Q: What does r2SCAN give for CdMg2Te3 [Cc]?
A: The dE_g/dT at 300 K is -0.78 meV/K, the band gap ZPR is -103 meV, the ΔEg at 300 K relative to the static-lattice gap is -284 meV, the temperature-induced bandgap shift from 0 K to 300 K is -181 meV and the average electronic dielectric constant is 5.60.

Task: estimate the r2SCAN result for Li7NbO6 [R3].
Answer: thermal expansion contribution to the band gap temperature coefficient at 300 K -0.07 meV/K, lattice expansion contribution to the zero-point renormalization of the band gap -27 meV and lattice-expansion term of the band-gap renormalisation at 300 K -38 meV

Task: estimate the r2SCAN result for LaVO4 (lanthanum vanadate) [P4/nbm].
Answer: thermal expansion contribution to the band gap temperature coefficient at 300 K 0.01 meV/K, lattice expansion contribution to the zero-point renormalization of the band gap -5 meV and lattice-expansion term of the band-gap renormalisation at 300 K -2 meV

Task: estimate the r2SCAN result for ordered AlSb0.5As0.5 [P-4m2].
Answer: dE_g/dT at 300 K -0.33 meV/K, band gap ZPR -57 meV, ΔEg at 300 K relative to the static-lattice gap -125 meV, temperature-induced bandgap shift from 0 K to 300 K -68 meV and average electronic dielectric constant 9.40